Calculated properties

## KTaMoO₆ [No. 62]
derived from HSE06, and from the study of self-trapping (r²SCAN, with the carrier's self-interaction removed), with any spin-orbit correction results
calculated energy gap, corrected for any spin-orbit coupling, minus the depth of the self-trapped electron state below the CBM: 1.92 eV

## triclinic Mg₂V₂O₇
derived from HSE06, and from the study of self-trapping (r²SCAN, with the carrier's self-interaction removed), with any spin-orbit correction results
calculated energy gap, corrected for any spin-orbit coupling, minus the depth of the self-trapped electron state below the CBM: 2.54 eV